AgFeF₄ (Pmna) by r²SCAN+U => average spin moment per Fe atom including induced moments 5 Bohr magnetons
ZrCl₄ (P2/c) by HSE06+D3 => formation energy from the elements -2.03 eV/atom [observed: formation enthalpy -980.52 kJ/mol (polycrystal, 298.15 K, chlorination calorimetry)]
Ta3Nb4 (I4/mmm) by r2SCAN => N(E) within ~0.2 eV of EF 1.423 states/eV per atom, shear modulus (VRH average) 47.91 GPa, isotropic Young's modulus in the Voigt–Reuss–Hill (VRH) scheme 132.4 GPa, elastic stiffness c11 266.5 GPa, elastic stiffness c12 145.8 GPa, elastic stiffness c13 148.2 GPa
2H-NbS₂ (P6₃/mmc), neutral Nb monovacancy, Nb-rich by r²SCAN+rVV10 => formation energy E_f 6.00 eV